Calculated properties

r²SCAN predicts that Mn2TiS4 (C2/m, no. 12) (at T = 300 K) has a lattice thermal conductivity along the a axis within a single 100 nm grain of 1.6 W/(m K), a phonon thermal conductivity in the b direction inside one 100 nm grain of 2.9 W/(m K) and a c-axis lattice thermal conductivity of a single 100 nm grain of 1.5 W/(m K).